DFT results

compound	symmetry	method	result
Y5PdS4	C2/m	r²SCAN	unscreened Drude plasma energy 2.82 eV; smallest principal Drude plasma energy ħω_p 1.95 eV; lowest plasmon frequency 12.85 eV; localized surface plasmon resonance quality factor −ε1/ε2 at 633 nm 0.59; solar-weighted absorptance of an optically thick sample 45 %; luminous transmittance T_lum for a 10 nm thin film 52 %
KCuCoCl5	C2/c	r2SCAN+U+rVV10	mean atoms-in-molecules (AIM) charge on K 0.87 e; mean atoms-in-molecules (AIM) charge on Cu 1.03 e; mean atoms-in-molecules (AIM) charge on Co 1.23 e; mean atoms-in-molecules (AIM) charge on Cl -0.63 e